Computed values

With r²SCAN, we obtain for orthorhombic RuMoY₂B₄ (Pmn2₁, no. 31) a density of 6.78 g/cm^3, an E_coh of 6.18 eV per atom and a Fermi-level density of states of 0.159 per eV per atom.

With r2SCAN+U, we obtain for rhombohedral Ti₃Sn₂VP₆O₂₄ (R3, no. 146) a density of 3.48 g/cm^3.

Calculations on a-Si0.95Ti0.05Ox with r2SCAN+rVV10 (remark: a learned potential made the glass) yield a density of 2.240 g/cm^3, an elastic modulus of 67.032 GPa, a mean coordination of the cations of 4.025, a mean nearest-neighbour bond distance of 1.632 Å and a formation energy E_f of -2.986 eV per atom.

Calculations on La3Mg4Rh4 (Immm) with r²SCAN yield a density of 6.47 g/cm^3, an energy above the convex hull of competing phases of 43 meV/atom, an E_coh of 4.23 eV per atom and a Fermi-level density of states of 0.42 per eV per atom.